Calculated properties

Within PBEsol, thallium arsenic selenide (space group #160) is found to have a conventional cell volume (hexagonal axes, Z = 3) of 584.3 Å³ and a volume per atom of 27.82 Å³.

Y2W3O12 (space group I41/a) was studied in r²SCAN, where its volume of the unit cell equals 913.2 Å³ and its number of formula units Z equals 4.

ZrNb₃O₈ (space group #65) was studied in LDA, where its unit cell volume (Z = 2) equals 281.3 Å³.

Bi₄Se₃Te₃ (space group #5) was studied in PET-OMAD-S (machine-learned potential), where its unit-cell volume equals 609.9 Å³ and its number of formula units Z equals 2.

Within LDA, In₃Sb (space group #25) is found to have a volume of the conventional unit cell (Z = 1) of 101.2 Å³.

K3LiCr2O8 (space group P-3m1) was studied in PET-OMat-S+D3(BJ) (machine-learned potential), where its conventional cell volume (14 atoms) equals 207.8 Å³ and its volume per atom equals 14.84 Å³.

Within rev-vdW-DF2, tin(IV) oxide (space group #15) is found to have a cell volume V (Z = 8) of 379.6 Å³ and a volume per atom of 15.82 Å³.

Within PET-OMat-S (machine-learned potential), BeGeP2 (space group I-42d) is found to have a cell volume of 283.8 Å³ and a number of atoms in the cell of 16.

BaMgSe₂ (space group #166) was studied in PBEsol, where its volume of the conventional unit cell (hexagonal axes, 12 atoms) equals 326.5 Å³ and its volume per atom equals 27.21 Å³.

Zr₂TiN₃ (space group #10) was studied in PET-OMAD-S (machine-learned potential), where its unit cell volume equals 132.2 Å³ and its number of atoms in the cell equals 12.

Within B3LYP, Cu₂ZnTiS₂Se₂ (space group #42) is found to have a unit cell volume (Z = 4) of 693.4 Å³ and a volume per atom of 21.67 Å³.

Within PBEsol, Ge3ZrSn2O9 (space group Cmmm) is found to have a volume of the conventional unit cell (30 atoms) of 405.6 Å³.